Simulation summary

YMg2In3 in Cmmm was studied in r²SCAN, where its cell volume per atom equals 23.6 A^3/atom.
Ca2CuRhO6 in P21/c was studied in r²SCAN, where its plasma frequency equals 1.54 eV, its square root of the mean-square Fermi velocity equals 2.39 ×10⁵ m/s, its ρ_0λ product equals 54.4 ×10⁻¹⁶ Ω m², its smallest intraband plasma frequency equals 1.34 eV, its plasma frequency along the direction where it is highest equals 1.71 eV and its product of bulk resistivity and mean free path (ρ_0λ) along the optimal axis equals 46.2 ×10⁻¹⁶ Ω m².
V4GeC2Sb in P-6m2 was studied in r²SCAN, where its ρλ figure of merit along the worst transport axis equals 19.2 ×10⁻¹⁶ Ω m² and its current spin polarisation P equals -19 %.
TiTaMo2O6 in R3 (on the lattice of TiVMo2O6) was studied in DFT-LDA, where its density of states within about 0.2 eV of the Fermi energy equals 0.688 states/eV per atom.
Na2BaSi4 in Ima2 was studied in r²SCAN, where its bulk modulus equals 29 GPa.
TaMn2B4 in Immm was studied in r²SCAN, where its max. atomic moment equals 2.35 μ_B, its magnetization equals 0.88 T, its spin polarization ratio at the Fermi energy (absolute value) equals 20 % and its lowest energy among non-FM spin configurations, referenced to FM equals 61 meV per magnetic atom.
Within r²SCAN, Ni7Ge in Fm-3m is found to have an unscreened intraband plasma energy of 3.91 eV, a negative of the ratio of the real to the imaginary part of the permittivity at 633 nm of 0.44, a solar absorptivity of the opaque material of 31 %, a light transmittance τ_v of a 10 nm layer of 22 % and a mean imaginary part of the interband dielectric function from 800 to 2500 nm of 63.
Within r2SCAN+U, FeW3(PO4)6 in P1 is found to have an elastic modulus c11 of 126 GPa, an elastic modulus c12 of 22.4 GPa, an elastic modulus c13 of 49.0 GPa, an elastic modulus c22 of 120 GPa, an elastic modulus c23 of 47.3 GPa and an elastic modulus c33 of 70.9 GPa.
Within r²SCAN, La6Mg23Si in Fm-3m is found to have a shear modulus G of 21.2 GPa, a Young's modulus E of 53.9 GPa, a ν of 0.27, a crystal density of 2.99 g cm⁻³, a B of 39.6 GPa and a universal anisotropy index (5G_V/G_R + K_V/K_R − 6) of 1.1.
NiHfTe2 in Cmce was studied in r2SCAN+rVV10, where its mean imaginary part of the interband dielectric function from 800 to 2500 nm equals 13.
Sr2SeS in R-3m was studied in r2SCAN+rVV10, where its rms vibrational amplitude of strontium in the c direction at 298 K equals 0.093 Å, its 298 K rms displacement ⟨u_⊥c²⟩^(1/2) of strontium atoms equals 0.093 Å, its rms vibrational amplitude of selenium in the c direction at 298 K equals 0.092 Å, its 298 K rms displacement ⟨u_⊥c²⟩^(1/2) of selenium atoms equals 0.093 Å, its rms vibrational amplitude of sulfur in the c direction at 298 K equals 0.094 Å and its 298 K rms displacement ⟨u_⊥c²⟩^(1/2) of sulfur atoms equals 0.094 Å.
CuGaSeS in I212121 was studied in r²SCAN, where its elastic modulus c44 equals 49.0 GPa, its elastic modulus c55 equals 47.1 GPa and its elastic modulus c66 equals 50.0 GPa.